compound	symmetry	case	functional	remark	result
Rh2HfSc	P4/mmm, tetragonal	-	r2SCAN	-	N(EF) with SOC 0.66 per eV per atom; E_coh with spin-orbit coupling 6.13 eV/atom
ScSeF	P63/mmc, hexagonal	-	LDA	-	calculated E_gap 0.9 eV
SnAl2ZnN4	Cm, monoclinic	-	r2SCAN+D3(BJ)	-	E_form -0.8 eV/atom
Ba7ZrB6O18	R-3, rhombohedral	O self-interstitial, in the growth limit that most favours this defect	r2SCAN with HSE06 band edges	further charges may be stable	formation energy ΔEf with the Fermi level at the center of the bandgap 1.74 eV
AuNi2Sc8	C2/m, monoclinic	-	r2SCAN	-	N(EF) with SOC 0.77 per eV per atom
RuMnSc	Imma, orthorhombic	-	r2SCAN	-	density of electronic states at εF 0.71 per eV per atom
CuYSe2	C2/m, monoclinic	vacant Cu site	HSE06	-	transition level ε(0/-) measured from the VBM 0.04 eV; transition level ε(0/-) measured down from the CBM 1.93 eV
SnMnCs2Se4	Fddd, orthorhombic	-	r2SCAN+rVV10	-	main component Vzz of the EFG tensor at Cs 4.58 ×10²¹ V/m²; asymmetry parameter of the electric field gradient at Cs 0.72; magnitude of the Cs quadrupole coupling constant 0.380 MHz; Cs NQR frequency ν_NQR (highest line) 0.077 MHz; main component Vzz of the EFG tensor at Mn -0.62 ×10²¹ V/m²; asymmetry parameter of the electric field gradient at Mn 0.65